First-principles data

Task: estimate the PET-OMat-S (machine-learned potential) result for K2YBiSe2S2 (P2/m).
Answer: volume of the conventional unit cell 230.7 Å³ and number of atoms in the cell 8